Simulation summary

Formula & Space group & System & Method & Remark & Result \\
\hline
Zr$_{2}$MnIr & P4/mmm, tetragonal & - & DFT (r2SCAN) & - & formation energy -0.48 eV/atom \\
BeGeAsP & I2$_{1}$2$_{1}$2$_{1}$, orthorhombic & - & HSE06 + spin-orbit coupling & - & undoped conductivity over relaxation time (a, 600 K) 1.2e-05 ×10¹⁸ per Ω m s; undoped conductivity over relaxation time (a, 900 K) 0.0020 ×10¹⁸ per Ω m s; undoped conductivity over relaxation time (b, 600 K) 1.1e-05 ×10¹⁸ per Ω m s; undoped conductivity over relaxation time (b, 900 K) 0.0019 ×10¹⁸ per Ω m s; undoped conductivity over relaxation time (c, 600 K) 8.1e-06 ×10¹⁸ per Ω m s; undoped conductivity over relaxation time (c, 900 K) 0.0014 ×10¹⁸ per Ω m s \\
TiPdZnIn & F-43m & - & DFT (r2SCAN) & - & shear modulus 25.9 GPa; Young's modulus 72.9 GPa; Poisson ratio 0.41; density 8.48 g/cm³; hydrostatic bulk modulus 132 GPa; universal anisotropy index 20 \\
NbRhGe & F$\bar{4}$3m, cubic & substitutional As on the Ge site, optimal growth conditions for forming the defect & r2SCAN with HSE06 band edges & further charges may be stable & formation energy with Fermi level at valence band top (charge +1) -0.89 eV; formation energy with Fermi level at valence band top (charge 0) 0.45 eV \\
La$_{7}$Ge$_{3}$ & P6$_{3}$mc, hexagonal & - & DFT (r2SCAN) & - & states at the Fermi level per eV per atom of its element (La 5d) 0.50; states at the Fermi level per eV per atom of its element (La 4f) 0.043; states at the Fermi level per eV per atom of its element (Ge 4s) 0.007; states at the Fermi level per eV per atom of its element (Ge 4p) 0.083 \\
MnCr$_{2}$F$_{8}$ & I$\bar{4}$2m, tetragonal & - & r2SCAN+U & - & calculated least direct gap 3.09 eV \\
Tm2MgTiO6 & P21/c & - & r2SCAN+rVV10 & - & bulk modulus 190 GPa \\
HfNb$_{2}$Au & P4mm, tetragonal & - & DFT (r2SCAN) & - & colour CIELAB (L*) 80; colour CIELAB (a*) 1; colour CIELAB (b*) 4; colour CIELAB (C*) 5 \\
IrRhSi2 & P21/m & - & DFT (r2SCAN) & doubtful: the average over energy may be far from the value at the Fermi level itself, and can even change the other way & density of states within about 0.2 eV of the Fermi level 0.321 states/eV per atom \\
Al12Si & Im-3 & (211) surface & DFT (r2SCAN) & - & surface energy 0.91 J/m2 \\
Fr$_{2}$AgYBr$_{2}$Cl$_{4}$ & I4/mmm, tetragonal & - & DFT (PBEsol) & - & lowest optical phonon at the zone centre (negative if imaginary) 14.97 cm⁻¹; mean electronic relative permittivity 3.561; long-wavelength refractive index (mean over directions) 1.887; birefringence (extraordinary less ordinary index) 0.050 \\
CaLaAgCu & F$\bar{4}$3m, cubic & - & hybrid DFT (HSE06) & - & calculated band gap 0.00 eV \\
SrCa$_{2}$WO$_{6}$ & R3, rhombohedral & - & DFT (r2SCAN) & - & mean electron effective mass 7.10 m_e \\
Mn$_{11}$Pb$_{2}$As$_{6}$ & P4mm, tetragonal & - & DFT (r2SCAN) & - & density 7.07 g/cm³; energy above competing phases 59 meV/atom; cohesive energy 3.36 eV/atom; states at Fermi level 0.36 per eV per atom \\
YNb$_{2}$Mn$_{9}$ & C2/m, monoclinic & - & DFT (r2SCAN) & - & resistivity times mean free path along worst axis 89.1 ×10⁻¹⁶ Ω m² \\
La2Ag3 & I4/mmm & - & DFT (r2SCAN) & - & states at the Fermi level per eV per atom of its element (La 5d) 1.23; states at the Fermi level per eV per atom of its element (La 4f) 0.13; states at the Fermi level per eV per atom of its element (Ag 4d) 0.055 \\
NpTe(110) slab & Fm$\bar{3}$m, cubic & 10.8 Å thick layer & hybrid DFT (HSE06) & - & spin polarisation near the Fermi level 38.04 %; largest spin moment on one atom 3.981 μB \\
TiSn$_{3}$O$_{8}$ & Immm, orthorhombic & mobile electrons & r2SCAN + spin-orbit coupling & - & highest power factor over relaxation time (300 K) 8.8 ×10¹⁰ W/(m K² s); highest power factor over relaxation time (600 K) 21 ×10¹⁰ W/(m K² s); highest power factor over relaxation time (900 K) 28 ×10¹⁰ W/(m K² s) \\
film of LiCoO2(10-14) [R-3m] on ZnTe(110) [F-43m] & - & - & r2SCAN+rVV10 with HSE06 band edges & - & valence offset (film less substrate) -1.45 eV; conduction offset (film less substrate) 0.764 eV \\
AlB$_{12}$C$_{2}$ & Cm, monoclinic & at 300 kelvin & DFT (r2SCAN) & - & lattice thermal conductivity 43 W/(m K); isotopically pure lattice thermal conductivity 45 W/(m K); lattice thermal conductivity in 100 nm grains 17 W/(m K); lattice thermal diffusivity 17 mm²/s; isochoric heat capacity 2.46 MJ/(m³ K); heat capacity weighted anharmonic linewidth percent of frequency 0.45 \\
BaRh$_{3}$Pb$_{2}$ & P6/mmm, hexagonal & - & HISS & - & volume 21.9 Å³/atom \\
La6PdSe5 & C2/m & - & r2SCAN+rVV10 & - & elastic constant (C11) 114 GPa; elastic constant (C12) 45.0 GPa; elastic constant (C13) 57.6 GPa; elastic constant (C22) 115 GPa; elastic constant (C23) 57.0 GPa; elastic constant (C33) 103 GPa \\
Ra$_{4}$Te$_{3}$Se & Cmmm, orthorhombic & - & r2SCAN+rVV10 & - & mean Bader basin volume (Ra) 34.5 Å³; mean Bader basin volume (Te) 57.6 Å³; mean Bader basin volume (Se) 49.1 Å³ \\
AlNiCu2 & Pmm2 & - & r2SCAN+rVV10 & - & volume 11.6 Å³/atom \\
Nb$_{12}$Sn$_{3}$Ge & Pmmm, orthorhombic & - & DFT (r2SCAN) & - & permittivity at 633 nm (ε1) 2.2; permittivity at 633 nm (ε2) 25 \\
AgMg$_{2}$InS$_{4}$ & Cm, monoclinic & - & DFT (r2SCAN) & - & volume 23.6 Å³/atom \\
SrCu$_{2}$O$_{3}$ & Cmmm, orthorhombic & under 10 GPa pressure & DFT (r2SCAN) & - & density of states within about 0.4 eV of the Fermi level 0.290 states/eV per atom; highest zone-centre vibration of the computed cell 652.3 cm⁻¹ \\
C4H14Cl4N2Sn & P21/c & - & r2SCAN+rVV10 & - & electrons per atom (filled shells, N 2p) 3.9; band centre from the valence band top (filled shells, N 2p) -5.30 eV; electrons per atom (filled shells, H 1s) 0.7; band centre from the valence band top (filled shells, H 1s) -5.15 eV; electrons per atom (filled shells, Sn 5s) 1.0; band centre from the valence band top (filled shells, Sn 5s) -7.07 eV \\
Mg$_{2}$ZnSeS$_{2}$ & Cmc2$_{1}$, orthorhombic & substitutional Al on the Mg site & DD-RSH-CAM & further charges may be stable & transition level above valence band (+1/-1) 4.44 eV; transition level below conduction band (+1/-1) 0.26 eV \\
C$_{16}$H$_{34}$Cu$_{2}$N$_{8}$O$_{2}$PtS$_{4}$ & P$\bar{1}$, triclinic & - & r2SCAN+rVV10 & - & energy above hull 211 meV/atom; cohesive energy 4.22 eV/atom; density 2.08 g/cm³; formation energy with spin-orbit coupling -0.132 eV/atom \\
Rb$_{3}$SnBr$_{6}$ & R$\bar{3}$, rhombohedral & - & r2SCAN+rVV10 & - & band centre from the valence band top (filled shells, Br 4p) -2.37 eV \\
Sc2AlB3N6 & P31m & - & DFT (PBEsol) & - & mean electronic relative permittivity 6.729; long-wavelength refractive index (mean over directions) 2.594; birefringence (extraordinary less ordinary index) -0.115 \\